DFT results

According to r²SCAN, La3Ir2Si4 in C2/m (remark: metallic, and in good metals electrons carry most of the heat) has a Pugh ratio (K/G) of 2.34, a speed of longitudinal sound waves of 4.58 km s⁻¹, a transverse sound velocity of 2.39 km s⁻¹, an average sound velocity of 2.67 km s⁻¹, a θ_D of 284 K and a κ_L,min of 0.66 W/m·K. At the r²SCAN level, Zr6AlSb2 in P-62m (remark: metallic, and in good metals electrons carry most of the heat) shows a Pugh ratio (K/G) of 1.93, a speed of longitudinal sound waves of 5.31 km s⁻¹, a transverse sound velocity of 2.94 km s⁻¹, an average sound velocity of 3.27 km s⁻¹, a θ_D of 346 K and a κ_L,min of 0.79 W/m·K. According to r²SCAN, MnSiB in P21/m has a Pugh ratio (K/G) of 1.32, a speed of longitudinal sound waves of 8.94 km s⁻¹, a transverse sound velocity of 5.49 km s⁻¹, an average sound velocity of 6.06 km s⁻¹, a θ_D of 842 K and a κ_L,min of 2.4 W/m·K. At the r²SCAN level, YAgZn2 in Fm-3m (remark: metallic, and in good metals electrons carry most of the heat) shows a Pugh ratio (K/G) of 2.74, a speed of longitudinal sound waves of 4.07 km s⁻¹, a transverse sound velocity of 2.02 km s⁻¹, an average sound velocity of 2.26 km s⁻¹, a θ_D of 256 K and a κ_L,min of 0.65 W/m·K. According to r²SCAN, Mo4Co2C in Fd-3m (remark: metallic, and in good metals electrons carry most of the heat) has a Pugh ratio (K/G) of 2.11, a speed of longitudinal sound waves of 6.96 km s⁻¹, a transverse sound velocity of 3.75 km s⁻¹, an average sound velocity of 4.19 km s⁻¹, a θ_D of 535 K and a κ_L,min of 1.5 W/m·K. According to r²SCAN, CaMg2Zn2Ga2 in R-3m (remark: metallic, and in good metals electrons carry most of the heat) has a Pugh ratio (K/G) of 1.22, a speed of longitudinal sound waves of 5.16 km s⁻¹, a transverse sound velocity of 3.23 km s⁻¹, an average sound velocity of 3.56 km s⁻¹, a θ_D of 390 K and a κ_L,min of 0.88 W/m·K. According to r²SCAN, Mg5ZnO6 in C2/m has a Pugh ratio (K/G) of 1.40, a speed of longitudinal sound waves of 8.93 km s⁻¹, a transverse sound velocity of 5.40 km s⁻¹, an average sound velocity of 5.97 km s⁻¹, a θ_D of 843 K and a κ_L,min of 2.5 W/m·K. According to r2SCAN+rVV10, Ba3In2P4 in Pnnm has a Pugh ratio (K/G) of 1.65, a speed of longitudinal sound waves of 4.11 km s⁻¹, a transverse sound velocity of 2.38 km s⁻¹, an average sound velocity of 2.64 km s⁻¹, a θ_D of 253 K and a κ_L,min of 0.51 W/m·K. At the r²SCAN level, CoIr in I4_1/amd (remark: metallic, and in good metals electrons carry most of the heat) shows a Pugh ratio (K/G) of 2.07, a speed of longitudinal sound waves of 5.14 km s⁻¹, a transverse sound velocity of 2.79 km s⁻¹, an average sound velocity of 3.11 km s⁻¹, a θ_D of 398 K and a κ_L,min of 1.1 W/m·K. At the r²SCAN level, Hf4NbN5 in I4/m (remark: metallic, and in good metals electrons carry most of the heat) shows a Pugh ratio (K/G) of 1.78, a speed of longitudinal sound waves of 6.28 km s⁻¹, a transverse sound velocity of 3.55 km s⁻¹, an average sound velocity of 3.95 km s⁻¹, a θ_D of 522 K and a κ_L,min of 1.5 W/m·K. According to r²SCAN, Ti6ON in P-31c (remark: metallic, and in good metals electrons carry most of the heat) has a Pugh ratio (K/G) of 1.61, a speed of longitudinal sound waves of 7.89 km s⁻¹, a transverse sound velocity of 4.60 km s⁻¹, an average sound velocity of 5.10 km s⁻¹, a θ_D of 636 K and a κ_L,min of 1.7 W/m·K. According to r²SCAN, CuAgAu4 in C2/m (remark: metallic, and in good metals electrons carry most of the heat) has a Pugh ratio (K/G) of 5.87, a speed of longitudinal sound waves of 3.33 km s⁻¹, a transverse sound velocity of 1.24 km s⁻¹, an average sound velocity of 1.41 km s⁻¹, a θ_D of 164 K and a κ_L,min of 0.50 W/m·K. According to r²SCAN, Cu3Au3Ga in P6_3/m (remark: metallic, and in good metals electrons carry most of the heat) has a Pugh ratio (K/G) of 6.01, a speed of longitudinal sound waves of 3.59 km s⁻¹, a transverse sound velocity of 1.33 km s⁻¹, an average sound velocity of 1.50 km s⁻¹, a θ_D of 183 K and a κ_L,min of 0.58 W/m·K. At the r²SCAN level, La2Pd3Si3 in Pmmn (remark: metallic, and in good metals electrons carry most of the heat) shows a Pugh ratio (K/G) of 2.61, a speed of longitudinal sound waves of 4.92 km s⁻¹, a transverse sound velocity of 2.48 km s⁻¹, an average sound velocity of 2.78 km s⁻¹, a θ_D of 306 K and a κ_L,min of 0.75 W/m·K. According to r²SCAN, La6PN4 in Cmcm (remark: metallic, and in good metals electrons carry most of the heat) has a Pugh ratio (K/G) of 1.83, a speed of longitudinal sound waves of 4.71 km s⁻¹, a transverse sound velocity of 2.65 km s⁻¹, an average sound velocity of 2.95 km s⁻¹, a θ_D of 317 K and a κ_L,min of 0.73 W/m·K. At the r²SCAN level, Zr5Fe4Ag in P4/mmm (remark: metallic, and in good metals electrons carry most of the heat) shows a Pugh ratio (K/G) of 2.82, a speed of longitudinal sound waves of 4.80 km s⁻¹, a transverse sound velocity of 2.36 km s⁻¹, an average sound velocity of 2.65 km s⁻¹, a θ_D of 306 K and a κ_L,min of 0.80 W/m·K. According to r²SCAN, ScAu in P2_1/m (remark: metallic, and in good metals electrons carry most of the heat) has a Pugh ratio (K/G) of 3.82, a speed of longitudinal sound waves of 3.69 km s⁻¹, a transverse sound velocity of 1.63 km s⁻¹, an average sound velocity of 1.84 km s⁻¹, a θ_D of 202 K and a κ_L,min of 0.53 W/m·K. According to r²SCAN, Y3Mg2 in P4/mmm (remark: metallic, and in good metals electrons carry most of the heat) has a Pugh ratio (K/G) of 1.79, a speed of longitudinal sound waves of 4.54 km s⁻¹, a transverse sound velocity of 2.57 km s⁻¹, an average sound velocity of 2.86 km s⁻¹, a θ_D of 277 K and a κ_L,min of 0.57 W/m·K. According to r²SCAN, IrInSn2 in Cmcm (remark: metallic, and in good metals electrons carry most of the heat) has a Pugh ratio (K/G) of 2.49, a speed of longitudinal sound waves of 3.92 km s⁻¹, a transverse sound velocity of 2.00 km s⁻¹, an average sound velocity of 2.25 km s⁻¹, a θ_D of 240 K and a κ_L,min of 0.57 W/m·K. According to r2SCAN+rVV10, Ba2CaYSe4 in P2/m (remark: metallic, and in good metals electrons carry most of the heat) has a Pugh ratio (K/G) of 1.68, a speed of longitudinal sound waves of 4.36 km s⁻¹, a transverse sound velocity of 2.51 km s⁻¹, an average sound velocity of 2.79 km s⁻¹, a θ_D of 269 K and a κ_L,min of 0.55 W/m·K. According to r²SCAN, Ca2Y2Rh3 in R-3m (remark: metallic, and in good metals electrons carry most of the heat) has a Pugh ratio (K/G) of 2.48, a speed of longitudinal sound waves of 4.02 km s⁻¹, a transverse sound velocity of 2.06 km s⁻¹, an average sound velocity of 2.31 km s⁻¹, a θ_D of 242 K and a κ_L,min of 0.56 W/m·K. At the r²SCAN level, BaIrSi3 in I4mm (remark: metallic, and in good metals electrons carry most of the heat) shows a Pugh ratio (K/G) of 1.83, a speed of longitudinal sound waves of 5.07 km s⁻¹, a transverse sound velocity of 2.85 km s⁻¹, an average sound velocity of 3.17 km s⁻¹, a θ_D of 351 K and a κ_L,min of 0.83 W/m·K. According to r²SCAN, Sc3Zr2N4 in R-3m (remark: metallic, and in good metals electrons carry most of the heat) has a Pugh ratio (K/G) of 1.87, a speed of longitudinal sound waves of 7.47 km s⁻¹, a transverse sound velocity of 4.18 km s⁻¹, an average sound velocity of 4.65 km s⁻¹, a θ_D of 586 K and a κ_L,min of 1.6 W/m·K. According to r²SCAN, Nd2MoC2 in P42/mnm (remark: metallic, and in good metals electrons carry most of the heat) has a Pugh ratio (K/G) of 1.89, a speed of longitudinal sound waves of 5.37 km s⁻¹, a transverse sound velocity of 2.99 km s⁻¹, an average sound velocity of 3.33 km s⁻¹, a θ_D of 381 K and a κ_L,min of 0.93 W/m·K. At the r²SCAN level, BaTe2O6 in Cmcm shows a Pugh ratio (K/G) of 2.27, a speed of longitudinal sound waves of 4.74 km s⁻¹, a transverse sound velocity of 2.50 km s⁻¹, an average sound velocity of 2.80 km s⁻¹, a θ_D of 340 K and a κ_L,min of 0.90 W/m·K. According to r²SCAN, Sc2MgZn5 in Amm2 (remark: metallic, and in good metals electrons carry most of the heat) has a Pugh ratio (K/G) of 1.95, a speed of longitudinal sound waves of 4.94 km s⁻¹, a transverse sound velocity of 2.73 km s⁻¹, an average sound velocity of 3.04 km s⁻¹, a θ_D of 352 K and a κ_L,min of 0.88 W/m·K. According to r²SCAN, YMnNi4 in Cmmm (remark: metallic, and in good metals electrons carry most of the heat) has a Pugh ratio (K/G) of 2.06, a speed of longitudinal sound waves of 5.61 km s⁻¹, a transverse sound velocity of 3.05 km s⁻¹, an average sound velocity of 3.40 km s⁻¹, a θ_D of 421 K and a κ_L,min of 1.1 W/m·K. According to r²SCAN, Sc3Ru5Si2 in P4/mbm (remark: metallic, and in good metals electrons carry most of the heat) has a Pugh ratio (K/G) of 2.08, a speed of longitudinal sound waves of 6.22 km s⁻¹, a transverse sound velocity of 3.37 km s⁻¹, an average sound velocity of 3.76 km s⁻¹, a θ_D of 449 K and a κ_L,min of 1.2 W/m·K. According to r²SCAN, Ta3VB8 in P6/mmm (remark: metallic, and in good metals electrons carry most of the heat) has a Pugh ratio (K/G) of 1.34, a speed of longitudinal sound waves of 7.35 km s⁻¹, a transverse sound velocity of 4.49 km s⁻¹, an average sound velocity of 4.96 km s⁻¹, a θ_D of 716 K and a κ_L,min of 2.1 W/m·K. According to r2SCAN+U, KWO(P2O7) in P21/c has a Pugh ratio (K/G) of 1.68, a speed of longitudinal sound waves of 4.21 km s⁻¹, a transverse sound velocity of 2.42 km s⁻¹, an average sound velocity of 2.69 km s⁻¹, a θ_D of 329 K and a κ_L,min of 0.85 W/m·K. According to r²SCAN, La2Rh4GaP3 in P-4m2 (remark: metallic, and in good metals electrons carry most of the heat) has a Pugh ratio (K/G) of 2.91, a speed of longitudinal sound waves of 5.29 km s⁻¹, a transverse sound velocity of 2.57 km s⁻¹, an average sound velocity of 2.88 km s⁻¹, a θ_D of 333 K and a κ_L,min of 0.87 W/m·K. According to r²SCAN, Sc4Ir2PdGa in R-3m (remark: metallic, and in good metals electrons carry most of the heat) has a Pugh ratio (K/G) of 2.96, a speed of longitudinal sound waves of 4.76 km s⁻¹, a transverse sound velocity of 2.30 km s⁻¹, an average sound velocity of 2.58 km s⁻¹, a θ_D of 297 K and a κ_L,min of 0.78 W/m·K.